Simulation summary

formula	case	functional	total magnetic moment of the cell with one extra Se atom relative to the pristine cell [μB]
half-Heusler NiZnSb	Se interstitial defect	r2SCAN meta-GGA	0.00